Within PET-OMAD-S (machine-learned potential), GaAl2P3 (I-4m2, No. 119) is found to have a unit cell volume (Z = 2) of 244.2 Å³.
Within r2SCAN meta-GGA, YCuSnS3 (Pnma) is found to have a unit cell volume of 496.1 Å³ and a number of atoms in the cell of 24.